Within r2SCAN meta-GGA, Ta5Se2 (space group I4/mmm) is found to have a phonon energy below which half of the resistivity at 77 K lies of 12 meV.
Within r2SCAN meta-GGA, CsNa2CuO2 (space group I4/mmm) is found to have an energy above hull of 1 meV/atom, a cohesive energy of 3.28 eV/atom and a density of 4.30 g/cm³.
Y3Ni2Rh4 (space group P-1) was studied in r2SCAN meta-GGA, where its formation energy equals -0.66 eV per atom.
Within HSE06 hybrid DFT, the point defect P_O in non-crystalline InGaZnO4 (remark: this method failed its lab check; a learned potential made the glass; often metastable) is found to have a standard deviation over sites of the transition level above valence band (+1/0) of 0.38 eV.
CoPt3Bi8 (space group P2/m) was studied in r²SCAN+rVV10, where its mean Bader charge (Co) equals -0.20 e, its mean Bader charge (Pt) equals -0.86 e and its mean Bader charge (Bi) equals 0.35 e.
Within r2SCAN meta-GGA, VMoNiIr (space group Pmmm) is found to have a volume of 13.2 Å³ per atom.
Ta2RuPt (space group Cmmm) was studied in DFT (PBEsol), where its density of states within about 0.4 eV of the Fermi level equals 0.606 states/eV per atom.
La5Au2In (space group I4/mcm) was studied in r2SCAN meta-GGA, where its electrons per atom (filled shells, La 5d) equals 2.2, its band centre from the Fermi level (filled shells, La 5d) equals -1.55 eV, its electrons per atom (filled shells, La 4f) equals 0.1, its band centre from the Fermi level (filled shells, La 4f) equals -1.31 eV, its electrons per atom (filled shells, Au 5d) equals 9.5 and its band centre from the Fermi level (filled shells, Au 5d) equals -5.00 eV.
Within r2SCAN meta-GGA, Rb2Na3H5 (space group C2/m) is found to have an electron mass (at 10° from a) of 0.38 m_e, an electron mass (at 10° from the normal to the ab plane) of 0.78 m_e and an electron mass (along b) of 0.80 m_e.
Ni3Cu2Zn2 (space group C2/m) was studied in r2SCAN meta-GGA, where its states at the Fermi level per eV per atom of its element (Ni 3d) equals 1.01, its states at the Fermi level per eV per atom of its element (Cu 3d) equals 0.12 and its states at the Fermi level per eV per atom of its element (Zn 3d) equals 0.011.
Within r²SCAN+U, Bi17W3O33 (space group P1) is found to have a mean Bader charge (Bi) of 1.86 e, a mean Bader charge (W) of 3.01 e and a mean Bader charge (O) of -1.23 e.
Within r2SCAN meta-GGA, B2 YbZn (space group Pm-3m) is found to have a nearest neighbours (Yb–Zn) of 3.07 Å.
Li3CuO3 (space group P42/mnm) was studied in r²SCAN+rVV10, where its formation energy equals -1.65 eV per atom.
a CaTiO3/KTaO3 heterostructure on a (001) SrTiO3 substrate was studied in a dielectric-dependent hybrid+SOC, where its hole barrier from the first layer into the second equals 0.247 eV, its calculated first layer's gap equals 3.834 eV and its calculated second layer's gap equals 3.854 eV.
Within r²SCAN+rVV10, CoGa2Se4 (space group P-3m1) is found to have a unscreened plasma energy of free electrons of 1.48 eV, a least unscreened plasma energy over polarisations of 0.44 eV, a lowest plasmon of 18.14 eV, a sunlight absorbed by an opaque piece of 72 %, a daylight through a 10 nm film of 54 % and a width of hyperbolic range of 0.28 eV.
Within r2SCAN meta-GGA, ZrMn3Rh4 (space group Im-3m) is found to have a colour CIELAB (L*) of 77, a colour CIELAB (a*) of -1, a colour CIELAB (b*) of 3 and a colour CIELAB (C*) of 3.